Simulation summary

formula, symmetry, method, remark, result
MoPt2-type VNi2, -, DFT-PBE, -, conventional cell volume 68.76 Å³; number of atoms in the cell 6
Co7NiSi16, Fm-3m, DFT-r2SCAN, -, volume of the conventional unit cell (96 atoms) 1204 Å³; volume per atom 12.54 Å³
Sn4SeS3, Pm, DFT-PBEsol, -, volume of the conventional unit cell 190.7 Å³; number of formula units Z 1; volume per atom 23.83 Å³
demicheleite-(Br) (BiSBr), -, PET-MAD-S 1.6+D3(BJ) (machine-learned potential), -, volume of the unit cell (Z = 4) 330.0 Å³
Li5Cr3(PO4)4, P1, r2SCAN+U, -, unit cell volume (Z = 1) 297.4 Å³; volume per atom 10.62 Å³
As2S3, Pnma, r2SCAN+rVV10, -, cell volume 440.0 Å³; number of atoms in the cell 20
ZnGeP2, Pmn2_1, AM05, -, volume of the unit cell 160.3 Å³; number of formula units Z 2
AlIn3AsSb3, Cm, DFT-r2SCAN, -, volume of the conventional unit cell 509.4 Å³; number of formula units Z 2
ThAl2, P6/mmm, LDA+SOC, -, unit-cell volume 66.86 Å³; number of atoms in the cell 3
SnF2, P4_2/mnm, DFT-PBEsol, doubtful, volume of the conventional unit cell (Z = 2) 113.4 Å³; volume per atom 18.90 Å³
KCaP, P4/nmm, HSEsol, -, unit cell volume 183.4 Å³; number of atoms in the cell 6
Li2ZnGe, F-43m, rVV10, -, volume of the unit cell (Z = 4) 239.5 Å³
Na2CdSiSe2S2, C2, DFT-PBEsol, -, unit cell volume (16 atoms) 349.7 Å³; volume per atom 21.86 Å³
Ba2NiAgN, P4/mmm, SOGGA, -, conventional cell volume 113.6 Å³; number of formula units Z 1
Cs2Ag2SnS4, Fddd, DFT-PBE, -, unit cell volume 2361 Å³; number of formula units Z 8
Co3IrGeSi3, R3, r2SCAN+rVV10, -, unit cell volume (hexagonal axes) 277.3 Å³; number of atoms in the cell 24; volume per atom 11.55 Å³
GeSiCSn, P3m1, DFT-PBEsol, -, volume of the unit cell (4 atoms) 73.38 Å³; volume per atom 18.35 Å³
TaIr2, Cmmm, DFT-PBEsol, -, cell volume V (12 atoms) 180.7 Å³; volume per atom 15.05 Å³
AgInGeO4, I-4, SevenNet-l3i5 (machine-learned potential), -, cell volume 239.8 Å³; number of atoms in the cell 14; volume per atom 17.13 Å³
Rb4CrNp3S8, R-3m, r2SCAN+rVV10, -, unit cell volume (hexagonal axes) 1287 Å³; number of atoms in the cell 48
HgAsN, P3m1, DFT-r2SCAN, -, volume of the unit cell 55.49 Å³; number of formula units Z 1
Sc2WC2, C2/c, DFT-r2SCAN, -, unit cell volume (Z = 4) 279.8 Å³; volume per atom 13.99 Å³
Zr3Tc, Immm, DFT-r2SCAN, -, unit cell volume (Z = 2) 164.7 Å³
MnSi2P4, Cm, DFT-r2SCAN, -, cell volume 221.3 Å³; number of atoms in the cell 14; volume per atom 15.81 Å³
ScBiO4, Cmmm, vdW-DF3-opt1, -, cell volume (12 atoms) 155.5 Å³; volume per atom 12.96 Å³
Ca11Pd2Ge17O48, P1, DFT-HSE06, -, cell volume V 907.9 Å³; number of atoms in the cell 78
MgCd2ZnO4, P3m1, MACE-MPA-0 (machine-learned potential), -, unit cell volume 116.7 Å³; number of formula units Z 1; volume per atom 14.58 Å³
CdInAlO4, R3m, SevenNet-l3i5 (machine-learned potential), -, volume of the unit cell (hexagonal axes) 267.2 Å³; number of formula units Z 3
PbZrO3, Amm2, MACE-MPA-0+D3(BJ) (machine-learned potential), -, cell volume (Z = 2) 149.5 Å³
Ni6ZnCd, P-6m2, DFT-r2SCAN, -, cell volume V 95.25 Å³; number of atoms in the cell 8; volume per atom 11.91 Å³
Ca2SnS4, Ama2, r2SCAN+rVV10, -, conventional cell volume 676.8 Å³; number of formula units Z 4
HgInSb, C2/m, DFT-PBEsol, -, volume of the unit cell 309.8 Å³; number of atoms in the cell 12